Computed values

Sn7Nb12O44 (P-1), (11-1) surface
functional: r2SCAN meta-GGA
surface energy: 1.1 J/m2

Ti2Ta3Ni13Te2 (P-4m2), (001) surface, no spin
functional: r2SCAN meta-GGA
surface energy: 0.1 J/m2

pyrite-type PdN2(211) surface (#205)
functional: r2SCAN meta-GGA
surface energy: 0.1 J/m2

Sc2RuZn3(11-22) surface (#194)
functional: r2SCAN meta-GGA
surface energy: 1.5 J/m2

CaGa4O7(111) surface (#15), outermost layer O, subsurface Ca, Ga and O
functional: r2SCAN meta-GGA
surface energy: 1.1 J/m2

α-Ta2C(01-13) surface
functional: r2SCAN meta-GGA
surface energy: 3.3 J/m2

LuNiGa4(112) surface (#63), outermost layer Ga, subsurface Ni
functional: r2SCAN meta-GGA
surface energy: 1.1 J/m2

Bi3O2S3(116) surface (#139), outermost layer Bi2S, subsurface Bi
functional: r2SCAN+rVV10
surface energy: 0.6 J/m2

Nb3P(100) surface (#82)
functional: r2SCAN meta-GGA
surface energy: 2.4 J/m2

AgIn5S8 (F-43m), (311) surface
functional: r2SCAN meta-GGA
surface energy: 0.5 J/m2

VPt8(301) surface (#139), outermost layer VPt8, subsurface VPt8
functional: r2SCAN meta-GGA
surface energy: 1.8 J/m2

Tb (Fm-3m), (100) surface
functional: r2SCAN meta-GGA
surface energy: 1.0 J/m2

InGa3As4(110) surface (#121)
functional: r2SCAN meta-GGA
surface energy: 0.7 J/m2

baddeleyite (ZrO2), (11-1) face
functional: r2SCAN meta-GGA
surface energy: 1.2 J/m2
measured: ZrO2 (monoclinic, P21/c): mean surface energy 2.9 J/m² (surface enthalpy, hydrated surface, averaged over facets, calorimetry on nanoparticles)

YPt2Zn3(11-20) surface (#191)
functional: r2SCAN meta-GGA
surface energy: 1.4 J/m2

La4SiO2 (R-3m), (01-15) surface
functional: r2SCAN meta-GGA
surface energy: 0.6 J/m2